Calculated properties

Compound; Symmetry; Case; Theory; Largest shift of a host atom [Å]
Au3In; Pm-3m; neutral C interstitial, 32-atom cell; r²SCAN; 0.295